DFT results

With DFT-r2SCAN, we obtain for Mg₂Pt₄B (Cmmm, orthorhombic) a largest Pt–ligand distance in the first coordination shell of 2.105 Å.